{"compound": "Pt9In2Sb", "space_group": "P4/mmm", "method": "r2SCAN", "occupation n_5d per Pt atom": 9.0, "barycentre of the filled part of the Pt 5d band referenced to the Fermi energy [eV]": -3.28, "occupation n_5s per In atom": 1.2, "barycentre of the filled part of the In 5s band referenced to the Fermi energy [eV]": -6.36, "occupation n_5p per In atom": 2.0, "barycentre of the filled part of the In 5p band referenced to the Fermi energy [eV]": -4.82}
{"compound": "orthorhombic Al₂AuMg", "space_group": "Cmcm, no. 63", "method": "r2SCAN", "ε2 at 0.5 eV excluding the intraband (Drude) term": 22, "ε2 at 0.75 eV excluding the intraband (Drude) term": 27, "ε2 at 1 eV excluding the intraband (Drude) term": 29, "ε2 at 1.25 eV excluding the intraband (Drude) term": 22, "ε2 at 1.5 eV excluding the intraband (Drude) term": 21, "ε2 at 2 eV excluding the intraband (Drude) term": 26}
{"compound": "tetragonal MgN₂Sn", "space_group": "I4̄2d, no. 122", "method": "r2SCAN", "principal EFG component Vzz at the Mg site [×10²¹ V/m²]": 0.30, "quadrupole asymmetry parameter for magnesium": 0.00, "magnitude of e²qQ/h at the Mg site [MHz]": 1.43, "highest pure quadrupole resonance frequency of magnesium [MHz]": 0.430, "principal EFG component Vzz at the Sn site [×10²¹ V/m²]": -1.44, "quadrupole asymmetry parameter for tin": 0.00}
{"compound": "trigonal HfN₂Zn", "space_group": "P3m1, no. 156", "system": "interstitial chlorine", "method": "r2SCAN, against HSE06's band edges", "donor level below the CBM [eV]": 1.82, "deepest defect level measured from the nearest band edge [eV]": 1.54, "acceptor level position above Ev [eV]": 1.54}
{"compound": "orthorhombic Ni₅SiY₃", "space_group": "Imma, no. 74", "method": "r2SCAN", "average volume of yttrium atoms by Bader partitioning [Å³]": 14.9, "average volume of nickel atoms by Bader partitioning [Å³]": 17.6, "average volume of silicon atoms by Bader partitioning [Å³]": 13.8}
{"compound": "monoclinic Cu₄Ga₂Ti₃", "space_group": "C2/m, no. 12", "method": "r2SCAN", "net spin moment [μ_B/atom]": 0.00}
{"compound": "monoclinic MnO₆PtSb", "space_group": "Pc, no. 7", "method": "HSE06", "calculated band gap [eV]": 1.83}
{"compound": "hexagonal AsCs₂K", "space_group": "P6₃/mmc, no. 194", "system": "T/K = 300", "method": "r2SCAN+rVV10", "κL along a [W/(m·K)]": 0.54, "lattice thermal conductivity along the b axis [W/(m·K)]": 0.54, "c-axis phonon thermal conductivity kph [W/(m·K)]": 0.58}
{"compound": "Lu3Pd2Ga9", "space_group": "Immm", "system": "(130) surface", "method": "PBEsol", "surface formation energy [J/m2]": 1.19}
{"compound": "Mn3Zn2Ge5", "space_group": "Aem2", "method": "r2SCAN", "volumetric mass density [g/cc]": 6.83, "energy above the convex hull of competing phases [meV per atom]": 250, "cohesive energy [eV per atom]": 3.05, "density of states at the Fermi energy [per eV per atom]": 0.37}
{"compound": "rhombohedral Ac₂I₂Sn", "space_group": "R3̄m, no. 166", "method": "r2SCAN+rVV10", "average volume of actinium atoms by Bader partitioning [Å³]": 29.3, "average volume of tin atoms by Bader partitioning [Å³]": 50.0, "average volume of iodine atoms by Bader partitioning [Å³]": 54.8}
{"compound": "monoclinic Ag₂Ba₂S₂Se", "space_group": "C2/m, no. 12", "system": "+3% (001) biaxial strain, out-of-plane dimension fixed", "method": "PBEsol", "wavenumber of the lowest-lying optical phonon at the Brillouin zone centre (negative if imaginary) [cm^-1]": 35.40}
{"compound": "brannerite-type CuV2O6", "space_group": "C2/m", "method": "r2SCAN+U", "magnitude of e²qQ/h at the V site [MHz]": 6.15, "highest pure quadrupole resonance frequency of vanadium [MHz]": 1.28}
{"compound": "orthorhombic AlIn₄P₄Sb", "space_group": "Imm2, no. 44", "system": "at 1 GPa", "method": "r2SCAN", "median optical excitation energy [eV]": 4.328}
{"compound": "cubic Co₄InMn", "space_group": "F4̄3m, no. 216", "method": "r2SCAN", "unscreened Drude ħω_p [eV]": 5.84, "lowest-energy plasmon [eV]": 14.96, "plasmonic quality factor −ε1/ε2 at 633 nm": 0.46, "total solar absorptance of an opaque surface [%]": 31, "visible light transmittance of a 10 nm film [%]": 28, "avg. Im ε_inter for λ from 800 to 2500 nm": 38}
{"compound": "NASICON-type O₁₂P₃RbZr₂", "system": "self-trapped hole polaron", "method": "r2SCAN", "trapping energy [eV]": 0.80, "level position above the VBM [eV]": 2.28, "lattice distortion energy [eV]": 1.48, "hopping barrier [eV]": 0.30}